| compound | theory | remark | result |
|---|---|---|---|
| Mo (110) (Im-3m) on top of Lu (10-11) (P6₃/mmc) | r2SCAN+rVV10 | - | work of separation 3.63 J m⁻²; shortest distance across the interface 2.77 Å; Φ(Mo) − Φ(Lu) 1.24 eV |
| BaMg₂Bi₂ (0001) (P-3m1) on top of MoTe₂ (0001) (P6₃/mmc) | r2SCAN+rVV10 | - | work of separation 0.406 J m⁻²; shortest distance across the interface 3.11 Å; interface dipole potential step ΔV -0.418 eV |
| TiP₂S₆ (100) (Fdd2) on top of Ta₃N₅ (110) (Cmcm) | r2SCAN+rVV10 | - | work of separation 0.26 J m⁻²; shortest distance across the interface 2.74 Å; interface dipole potential step ΔV -0.37 eV |
| YScO₃ (100) (Pnma) on top of NaMgF₃ (001) (Pnma) | r2SCAN+rVV10 | - | work of separation 2.15 J m⁻²; shortest distance across the interface 1.99 Å; interface dipole potential step ΔV 0.566 eV |
| Pm-3m VTc(110) on Fm-3m Cu(110), fit 3 | r2SCAN+rVV10 | - | work of separation 4.02 J m⁻²; shortest distance across the interface 2.46 Å; Φ(VTc) − Φ(Cu) 0.160 eV |
| Te₃SeO₈ (001) (P-1) on top of CaCrO₄ (100) (I4₁/amd) | r2SCAN+rVV10 | - | work of separation 0.369 J m⁻²; shortest distance across the interface 2.48 Å; interface dipole potential step ΔV -0.990 eV |
| Pt (111)/Al-terminated Ti₂AlN (0001) (211 MAX type) | r2SCAN+rVV10 | this method failed its lab check | work of separation 4.83 J m⁻²; equilibrium contact angle 0 deg |
| Ta(110) on Ta2Si(101) (CuAl2 structure) | r2SCAN+rVV10 | - | work of separation 4.70 J m⁻²; Wad (capped at 2γ_metal) 4.70 J m⁻²; equilibrium contact angle 50 deg; equilibrium interfacial distance d0 1.99 Å |
| InGaSb₂ (100) (P-4m2) [zincblende (110)] on top of CaSnO₃ (100) (Pnma) | r2SCAN+rVV10 | - | work of separation 1.02 J m⁻²; shortest distance across the interface 1.83 Å; interface dipole potential step ΔV -0.71 eV |
| MgCl₂ (0001) (P-3m1) on top of Al₄C₃ (0001) (R-3m) | r2SCAN+rVV10 | - | work of separation 0.231 J m⁻²; shortest distance across the interface 3.34 Å; interface dipole potential step ΔV -0.210 eV |
| Fm-3m TiN(100) on Cmcm YBO3(100) | r2SCAN+rVV10 | this method failed a lab check: work of separation | work of separation 1.06 J m⁻² |
| Au (001)/Nb-terminated NbB₂ (0001) (aluminium diboride type) | r2SCAN+rVV10 | - | work of separation 3.94 J m⁻²; Wad (capped at 2γ_metal) 2.79 J m⁻²; equilibrium contact angle 0 deg; equilibrium interfacial distance d0 2.17 Å |